{"compound": "TaVC", "space_group": "P3m1", "method": "PBE", "conventional cell volume [Å³]": 37.68, "number of atoms in the cell": 3, "volume per atom [Å³]": 12.56}
{"compound": "Ag₂CdSiSeTe₃", "space_group": "Cm", "method": "HSE06", "conventional cell volume (16 atoms) [Å³]": 482.9}
{"compound": "Sr₂SnO₄ (strontium orthostannate)", "space_group": "Pbam", "method": "PBEsol", "conventional cell volume (14 atoms) [Å³]": 205.0}
{"compound": "MoSi2-type Au2Al", "space_group": "I4/mmm", "method": "EAM (force field)", "conventional cell volume (Z = 2) [Å³]": 104.2}
{"compound": "Gd₄SnSe₃", "space_group": "R3̄m", "method": "HSE06", "conventional cell volume (hexagonal axes) [Å³]": 635.5, "number of formula units Z": 3}
{"compound": "Cr2P", "space_group": "Fm-3m", "method": "PET-OMat-S (machine-learned potential)", "conventional cell volume [Å³]": 166.4, "number of formula units Z": 4}
{"compound": "Ba3PbZrO7", "space_group": "I4mm", "method": "HSE06", "conventional cell volume [Å³]": 391.4, "number of atoms in the cell": 24}
{"compound": "YMn₃Ni₂", "space_group": "P6/mmm", "method": "PET-OMat-S (machine-learned potential)", "remark": "not the ground state", "conventional cell volume [Å³]": 87.02, "number of atoms in the cell": 6}
{"compound": "Nb₂TiN₃", "space_group": "P2/m", "method": "PW91", "conventional cell volume [Å³]": 126.2, "number of formula units Z": 2}
{"compound": "BiSeI (bismuth selenoiodide)", "space_group": "P2₁/m", "method": "rev-vdW-DF2", "conventional cell volume (Z = 2) [Å³]": 213.9}
{"compound": "ScCu₂GaO₄", "space_group": "C2/m", "method": "PBEsol", "conventional cell volume (16 atoms) [Å³]": 189.0}
{"compound": "AlSnN", "space_group": "P3m1", "method": "r2SCAN+rVV10", "conventional cell volume (78 atoms) [Å³]": 1224}